First-principles data

| formula | space group | method | result |
|---|---|---|---|
| orthorhombic SrPdIn | Pnma, No. 62 | DFT (r2SCAN) | a-axis resistivity at 300 K 32 uOhm cm; electrical resistivity along the b axis at 300 K 16 uOhm cm; c-axis resistivity at 300 K 40 uOhm cm |
| tetragonal LaPtGa6 | P4/mmm, No. 123 | PBEsol + SOC | a-axis resistivity at 300 K 21 uOhm cm; c-axis resistivity at 300 K 42 uOhm cm |
| tetragonal LaIrAs | I41md, No. 109 | PBEsol + SOC | a-axis resistivity at 300 K 130 uOhm cm; c-axis resistivity at 300 K 130 uOhm cm |
| tetragonal LaZr2Pd9 | P4/mmm, No. 123 | DFT (r2SCAN) | a-axis resistivity at 300 K 6.2 uOhm cm; c-axis resistivity at 300 K 8.3 uOhm cm |
| tetragonal SrRu2Ge2 | I4/mmm, No. 139 | DFT (r2SCAN) | a-axis resistivity at 300 K 26 uOhm cm; c-axis resistivity at 300 K 33 uOhm cm |
| hexagonal CaZn2 | P63/mmc, No. 194 | DFT (r2SCAN) | a-axis resistivity at 300 K 24 uOhm cm; c-axis resistivity at 300 K 22 uOhm cm |
| orthorhombic NbV2C | Cmcm, No. 63 | DFT (r2SCAN) | a-axis resistivity at 300 K 15 uOhm cm; electrical resistivity along the b axis at 300 K 17 uOhm cm; c-axis resistivity at 300 K 17 uOhm cm |
| Hf2PSe2 | R-3m | PBEsol + SOC | a-axis resistivity at 300 K 28 uOhm cm; c-axis resistivity at 300 K 170 uOhm cm |
| orthorhombic LaRhGe2 | Cmcm, No. 63 | DFT (r2SCAN) | a-axis resistivity at 300 K 26 uOhm cm; electrical resistivity along the b axis at 300 K 100 uOhm cm; c-axis resistivity at 300 K 21 uOhm cm |
| tetragonal Ni3Pt4Zn | I4/mmm, No. 139 | DFT (PBEsol) | a-axis resistivity at 300 K 11 uOhm cm; c-axis resistivity at 300 K 21 uOhm cm |
| orthorhombic Ca2Cu2Ga | Immm, No. 71 | DFT (r2SCAN) | a-axis resistivity at 300 K 11 uOhm cm; electrical resistivity along the b axis at 300 K 21 uOhm cm; c-axis resistivity at 300 K 50 uOhm cm |
| orthorhombic HoPdSn | Pnma, No. 62 | DFT (r2SCAN) | a-axis resistivity at 300 K 44 uOhm cm; electrical resistivity along the b axis at 300 K 28 uOhm cm; c-axis resistivity at 300 K 42 uOhm cm |
| anti-NiAs-type RhB | - | DFT (r2SCAN) | a-axis resistivity at 300 K 8.7 uOhm cm; c-axis resistivity at 300 K 5.8 uOhm cm |
| hexagonal V2GaC | P63/mmc, No. 194 | DFT (r2SCAN) | a-axis resistivity at 300 K 18 uOhm cm; c-axis resistivity at 300 K 43 uOhm cm |
| D023-ZrGa3 | - | DFT (r2SCAN) | a-axis resistivity at 300 K 10 uOhm cm; c-axis resistivity at 300 K 25 uOhm cm |
| Mn3FeCo4 | P4/mmm | DFT (PBEsol) | a-axis resistivity at 300 K 11 uOhm cm; c-axis resistivity at 300 K 13 uOhm cm |